Simulation summary

Within rev-vdW-DF2, WSnSSe3 (space group P3m1, #156) is found to have a unit cell volume of 136.0 Å³ and a number of atoms in the cell of 6.
Fe2NbCa3S9 (space group P-3m1, #164) was studied in DFT-PBEsol, where its unit cell volume equals 293.5 Å³, its number of atoms in the cell equals 15 and its volume per atom equals 19.56 Å³.
BaGdZn2Ge2 (space group P63/mmc) was studied in DFT-r2SCAN, where its unit cell volume (Z = 2) equals 288.4 Å³ and its volume per atom equals 24.03 Å³.
GaCo2Hf2 (space group P4/mbm, #127) was studied in DFT-PBE, where its unit cell volume (Z = 2) equals 156.9 Å³ and its volume per atom equals 15.69 Å³.